crystal  space group  method  result
monoclinic Li2BaCd2SiGe  C2/m  PET-OMat-S (machine-learned potential)  volume per atom 23.0 Å3/atom
monoclinic Li4CoPtO6  C2  r2SCAN+U  energy separation between the spin-up and spin-down valence band maxima 0.02 eV; onset of opposite-spin states above the bottom of the conduction band 0.16 eV